DFT results

monoclinic Fe$_2$TlRbCl$_8$ (space group C2/m) by r2SCAN+U+rVV10 => energy above hull 26 meV/atom, density 3.08 g/cm³, formation energy with spin-orbit coupling -1.266 eV/atom